Calculated properties

Cs2K2B10O17 [C2/c]; r2SCAN meta-GGA; mean electron mass 0.62 m_e
VSbTe4 [C2/m]; r2SCAN+rVV10; states at the Fermi level 0.37 per eV per atom
intermetallic TaZn2 [P6_3/mmc]; r2SCAN meta-GGA; bulk modulus 168 GPa
CaSc5Se6 [C2/m]; r2SCAN meta-GGA; energy of formation -1.9 eV/atom
intermetallic La5Ir3Ga2 [I2_13]; r2SCAN meta-GGA (remark: metallic, and in good metals electrons carry most of the heat); bulk over shear modulus 3.62; longitudinal sound speed 3.37 km/s; transverse sound speed 1.51 km/s; mean sound speed 1.71 km/s; Debye temperature 174 K; minimum lattice thermal conductivity 0.42 W/(m K)
trigonal SnSe2(0001)/orthorhombic GeSe(100) heterostructure; r2SCAN+rVV10 with HSE06 band edges; valence offset (film less substrate) -0.87 eV; conduction offset (film less substrate) -0.93 eV
Ta3MoGa2C2 [P3m1]; r2SCAN meta-GGA; shear modulus 115 GPa; Young's modulus 292 GPa; Poisson ratio 0.27; density 11.9 g/cm³; hydrostatic bulk modulus 207 GPa; universal anisotropy index 0.52
TlTaH2Cl8 [P-1]; r2SCAN+rVV10 shifted to the HSE06 gap; refractive index at long wavelengths 1.93; electronic permittivity 3.72; refractive index at 589 nm 2.01; birefringence at long wavelengths 0.094; birefringence at 589 nm 0.125; Abbe number 14
barium lanthanum aluminum telluride Ba2LaAlTe5 [Cmc2_1], (0 1 0)-oriented surface, terminated by LaTe over Te; r2SCAN+rVV10; surface energy 0.5 J/m2
intermetallic Hf5ZrIn6 [Cmmm]; r2SCAN meta-GGA; volume 21 Å³/atom
CaCr(PO4)2 [C2/m]; r2SCAN+U; elastic constant (C44) 67.1 GPa; elastic constant (C55) 57.2 GPa; elastic constant (C66) 57.0 GPa; elastic constant (C15) -26.9 GPa; elastic constant (C25) -24.5 GPa; elastic constant (C35) -11.9 GPa
SiAs [I4mm]; GAM; volume 19 Å³/atom
Y2InN [Cmcm]; PET-MAD-S 1.6 (machine-learned potential); volume 20 Å³/atom
MgHgSn2As3P [P1], +1.5% biaxial strain in the (001) plane; HSE06 hybrid DFT; calculated smallest direct gap 0.552 eV; energy relative to the unstrained cell 2.784 meV/atom; mean in-plane stress, positive in tension 1.087 GPa
C3H20Cl2N2O5Pt [P-1]; r2SCAN+rVV10; electron density of states mass 5.6 m_e; effective density of conduction states at 300 K 3.3e+20 per cm³; distance to the next conduction band 0.01 eV; hole density of states mass 17 m_e; effective density of valence states at 300 K 1.8e+21 per cm³; distance to the next valence band 0.05 eV
HgGa2Se3S [P1]; r2SCAN + SOC; valence split off energy 0.31 eV; valence spin splitting 0.00 meV; valence spin splitting coefficient α 0.15 eV Å; conduction spin splitting 0.00 meV; conduction spin splitting coefficient α 0.15 eV Å
nickel ruthenium silicide NiRuSi2 [P2_1]; r2SCAN meta-GGA; volume 12 Å³/atom
intermetallic Mn3Co [Pm-3m]; r2SCAN meta-GGA (remark: doubtful: a missing or small moment may come from starting with too little spin, or none); energy of formation 0.4 eV/atom
intermetallic SrRhSn5 [P4/mmm]; r2SCAN meta-GGA; shear modulus 31.3 GPa; Young's modulus 80.7 GPa; Poisson ratio 0.29; density 7.39 g/cm³; hydrostatic bulk modulus 63.8 GPa; universal anisotropy index 0.05
Rb4La4Ta7ReO28 [P1]; r2SCANh; density 6.93 g/cm³
molybdenum nickel phosphide MoNiP [P4/nmm]; r2SCAN meta-GGA; density 8.36 g/cm³; cohesive energy 5.05 eV/atom; states at Fermi level 0.611 per eV per atom; vs measured: MoNiP (ordered Fe2P (C22) type, P-62m): density = 8.26 g/cm³ (measured density)
Ag2InGaTe2Se2 [C2], (20-1) surface, ending in AgInTe2 over AgGaSe2, from the bulk band edges; HSE06 hybrid DFT; surface ionization energy 5.7 eV
calcium protactinium tantalum sulfide CaPaTaS6 [P-31c]; r2SCAN+rVV10; energy of formation -1.6 eV/atom
η-carbide Mo3Mn3C; r2SCAN meta-GGA; shear modulus 125 GPa; Young's modulus 305 GPa; Poisson ratio 0.22; density 8.52 g/cm³; hydrostatic bulk modulus 182 GPa; universal anisotropy index 0.01
La2Fe3CoSi4 [P-4m2]; r2SCAN meta-GGA; mean spins with what they induce (Co) 1.01 μB
intermetallic YNbAl [P4/nmm]; r2SCAN meta-GGA; volume 23 Å³/atom
Ag2CdGeS4 [I-42m], conduction-band electrons; HSE06 + SOC; highest power factor over relaxation time (300 K) 1.7 ×10¹⁰ W/(m K² s); highest power factor over relaxation time (600 K) 4.7 ×10¹⁰ W/(m K² s); highest power factor over relaxation time (900 K) 8.4 ×10¹⁰ W/(m K² s)
LaPt2 on GaN(000-1); r2SCAN meta-GGA; interface energy 1.13 J/m²
HfSbTe [Immm]; HSE06 hybrid DFT; calculated band gap with spin-orbit coupling 0.00 eV
calcium magnesium arsenide Ca2MgAs2 [Cmc2_1], Ca self-interstitial (Ca_i); DD-RSH-CAM; transition level above valence band (+2/+1) 1.96 eV; transition level below conduction band (+2/+1) 0.13 eV
magnesium tin oxide MgSn2O3 [Pnma], H interstitial defect (H_i), in the growth that favours it most; r2SCAN with HSE06 band edges; formation energy with Fermi level at valence band top (charge +1) 0.58 eV; formation energy with Fermi level at valence band top (charge -1) 2.60 eV
intermetallic Sr2Ir3PdGa4 [P-4m2]; r2SCAN meta-GGA; volume 19 Å³/atom